First-principles data

Task: estimate the r2SCAN result for CsAcSSe in R3m.
Answer: mean atomic volume 37.2 Å³/atom

Task: estimate the r2SCAN result for TiInC in P4/nmm.
Answer: crystal density 6.06 g/cm³, decomposition energy (negative if stable) 226 meV per atom, cohesive energy (E_coh) 5.33 eV atom⁻¹ and DOS at the Fermi level 0.33 per eV per atom